Computed values

When BaCuInSe3 (#63) is calculated with r²SCAN, the net moment is 0.00 μB/formula unit. We ran r2SCAN+U on VAsO4 (Cmmm) and found that its total magnetic moment is 0.00 μB/formula unit. We ran r²SCAN on Ni8FeS8 (Fm-3m) and found that its net moment m per formula unit is 0.00 μ_B. When Fe14CoAl (#65) is calculated with r²SCAN, the magnetic moment is 38.23 μB per formula unit. We ran r²SCAN on CoNi3Al4 (#229) and found that its magnetic moment is 1.54 μB/formula unit. We ran r²SCAN on LuNiIn2 (#63) and found that its net magnetic moment is 0.00 μB/formula unit. We ran HSE06 on BaTa6O16 (#38) and found that its total spin moment per formula unit is 0.00 μB. When YCo2B2C (I4/mmm) is calculated with r²SCAN, the net moment m per formula unit is 0.00 μ_B. When V2OBr2 (#70) is calculated with r2SCAN+U, the net moment is 0.00 μB/formula unit. We ran r²SCAN on Ta4Nb2O15 (#12) and found that its magnetic moment is 0.00 μB/formula unit. We ran r2SCAN+U+rVV10 on Mo(SO4)2 (P-1) and found that its magnetic moment per formula unit is 2.00 μB. When Y2MgTe (Cmcm) is calculated with r2SCAN+rVV10, the magnetic moment per formula unit is 0.00 μB. When La2GeI2 (#166) is calculated with rev-vdW-DF2, the total magnetic moment per formula unit is 0.00 μB. We ran WC on Ni3Fe (C2/m) and found that its net magnetic moment is 4.44 μB per formula unit. We ran HSE06 on Na21MgZr12O35(NO2) (#6) and found that its total magnetic moment per formula unit is 0.00 μB. When AgC4N3 (#46) is calculated with r2SCAN+rVV10, the magnetic moment is 0.00 μB per formula unit.